DFT results

Formula, Symmetry, Theory, Result
Re2PbO6, R-3m, r2SCAN, nearest neighbours (Re–O) 1.88 Å; nearest neighbours (Pb–O) 2.32 Å
Lu2YbPo4, P2/m, r²SCAN+rVV10, nearest neighbours (Lu–Po) 3.04 Å; nearest neighbours (Yb–Po) 3.13 Å
La4Ag2AuGa, R-3m, r2SCAN, nearest neighbours (La–Ag) 3.23 Å; nearest neighbours (La–Au) 3.24 Å; nearest neighbours (La–Ga) 3.30 Å
TiBiTeO6, P-31c, r2SCAN, nearest neighbours (Ti–O) 1.98 Å; nearest neighbours (Te–O) 2.02 Å; nearest neighbours (Bi–O) 2.39 Å
RbAcS2O8, P-1, r2SCAN, nearest neighbours (S–O) 1.47 Å; nearest neighbours (Ac–O) 2.58 Å; nearest neighbours (Rb–O) 2.83 Å
IrCo3U2P4, P-4m2, r2SCAN, nearest neighbours (Co–P) 2.23 Å; nearest neighbours (Ir–P) 2.39 Å; nearest neighbours (U–P) 2.95 Å
CsTl2NpCl6, P21/c, r²SCAN+U, nearest neighbours (Np–Cl) 2.75 Å; nearest neighbours (Tl–Cl) 3.13 Å; nearest neighbours (Cs–Cl) 3.37 Å
Al2CoZr3Hf3, P-62m, r2SCAN, nearest neighbours (Hf–Co) 2.56 Å; nearest neighbours (Zr–Al) 2.92 Å
Sr2Al3Ge, P-6m2, r2SCAN, nearest neighbours (Al–Al) 2.54 Å; nearest neighbours (Al–Ge) 2.54 Å; nearest neighbours (Sr–Al) 3.48 Å
Ca3Pt2In2, Pbcm, r2SCAN, nearest neighbours (Pt–In) 2.71 Å; nearest neighbours (Ca–Pt) 3.02 Å; nearest neighbours (Ca–In) 3.20 Å
K2Cu5(OH)4Cl8·2H2O, Pc, r2SCAN, nearest neighbours (O–H) 0.97 Å; nearest neighbours (Cu–O) 1.96 Å; nearest neighbours (Cu–Cl) 2.20 Å; nearest neighbours (K–O) 2.73 Å
NiCr3B6, Amm2, r2SCAN, nearest neighbours (B–B) 1.70 Å; nearest neighbours (Ni–B) 2.10 Å; nearest neighbours (Cr–B) 2.12 Å
RhCuZn2, P4/mmm, r2SCAN, nearest neighbours (Cu–Zn) 2.60 Å; nearest neighbours (Rh–Zn) 2.60 Å
Ag4AuZn5, P4/mmm, r2SCAN, nearest neighbours (Au–Zn) 2.71 Å; nearest neighbours (Ag–Zn) 2.72 Å
Li2NaBO3, P21/c, r2SCAN, nearest neighbours (B–O) 1.37 Å; nearest neighbours (Li–O) 1.87 Å; nearest neighbours (Na–O) 2.27 Å
Sr3CuFe2O8, Pmmm, r2SCAN, nearest neighbours (Cu–O) 1.87 Å; nearest neighbours (Fe–O) 1.88 Å; nearest neighbours (Sr–O) 2.64 Å
MnNi2Cu, P4/mmm, r2SCAN, nearest neighbours (Mn–Ni) 2.51 Å; nearest neighbours (Ni–Cu) 2.51 Å
CrGaO3, C2/c, r²SCAN+U, nearest neighbours (Ga–O) 1.82 Å; nearest neighbours (Cr–O) 1.93 Å
VLiNa4Cl8, Cmmm, r²SCAN+U, nearest neighbours (V–Cl) 2.39 Å; nearest neighbours (Li–Cl) 2.48 Å; nearest neighbours (Na–Cl) 2.73 Å
AlTiSc, P63/mmc, r2SCAN, nearest neighbours (Ti–Al) 2.73 Å; nearest neighbours (Sc–Sc) 2.93 Å
CrMg3N3, P63/mmc, r2SCAN, nearest neighbours (Cr–N) 1.77 Å; nearest neighbours (Mg–N) 2.11 Å
VFr2I5, Fmm2, r²SCAN+U+rVV10, nearest neighbours (V–I) 2.59 Å; nearest neighbours (Fr–I) 3.95 Å
Y2GeI2, R-3m, r²SCAN+rVV10, nearest neighbours (Y–Ge) 2.89 Å; nearest neighbours (Y–I) 3.15 Å
C5H7Br2ClN2O, P21/c, r²SCAN+rVV10, nearest neighbours (H–O) 0.98 Å; nearest neighbours (H–N) 1.01 Å; nearest neighbours (C–H) 1.08 Å; nearest neighbours (C–N) 1.33 Å; nearest neighbours (C–C) 1.37 Å; nearest neighbours (C–Br) 1.88 Å